{"formula": "Ag2HgSnSe2S2", "sg": "C2, no. 5", "xc": "PBEsol", "unit cell volume [Å³]": 408.2, "number of formula units Z": 2, "volume per atom [Å³]": 25.51}
{"formula": "Cu2MgSiSe2S2", "sg": "C2, no. 5", "xc": "HSE06+D3", "volume of the conventional unit cell [Å³]": 313.4, "number of atoms in the cell": 16}
{"formula": "diyttrium carbide", "sg": "R-3m, no. 166", "xc": "PBEsol", "unit cell volume (hexagonal axes, 9 atoms) [Å³]": 200.7}
{"formula": "In4S4TeSe", "sg": "Imm2", "xc": "PBEsol", "unit cell volume [Å³]": 616.1, "number of formula units Z": 2}
{"formula": "TiV2Cr", "sg": "Fm-3m, no. 225", "xc": "HSE06", "volume of the conventional unit cell [Å³]": 212.2, "number of formula units Z": 4}
{"formula": "VNi", "sg": "P4/mmm, no. 123", "xc": "r2SCAN", "unit cell volume [Å³]": 23.22, "number of formula units Z": 1, "volume per atom [Å³]": 11.61}
{"formula": "strontium disilicide", "sg": "Pmmn, no. 59", "xc": "r2SCAN", "cell volume V [Å³]": 138.4, "number of atoms in the cell": 6}
{"formula": "Cs3Rb2KI6", "sg": "C2/m", "xc": "r2SCAN+rVV10", "conventional cell volume (Z = 2) [Å³]": 1234}
{"formula": "InAl3P4", "sg": "P-4m2, no. 115", "xc": "SCAN+rVV10", "cell volume [Å³]": 172.0, "number of formula units Z": 1, "volume per atom [Å³]": 21.50}
{"formula": "In2Al2AsSb3", "sg": "R3m, no. 160", "xc": "PBE", "cell volume V (hexagonal axes) [Å³]": 760.9, "number of atoms in the cell": 24}
{"formula": "Zn2SSe", "sg": "P3m1, no. 156", "xc": "PET-OMat-S (machine-learned potential)", "conventional cell volume [Å³]": 87.60, "number of formula units Z": 1}
{"formula": "CsKZn2Bi2", "sg": "P-3m1", "xc": "PET-OMat-S (machine-learned potential)", "volume of the unit cell [Å³]": 229.6, "number of formula units Z": 1}
{"formula": "InGaAl2P4", "sg": "P1", "xc": "GFN1-xTB (tight binding)", "unit cell volume [Å³]": 363.6, "number of formula units Z": 2, "volume per atom [Å³]": 22.72}
{"formula": "Cs3Ag2Br", "sg": "P4/mmm, no. 123", "xc": "rev-vdW-DF2", "unit cell volume [Å³]": 259.0, "number of atoms in the cell": 6}
{"formula": "KCuThS3", "sg": "Cmcm", "xc": "PBEsol", "cell volume V [Å³]": 582.2, "number of formula units Z": 4, "volume per atom [Å³]": 24.26}
{"formula": "Pd2AgSb", "sg": "Fm-3m, no. 225", "xc": "r2SCAN", "conventional cell volume [Å³]": 274.1, "number of atoms in the cell": 16, "volume per atom [Å³]": 17.13}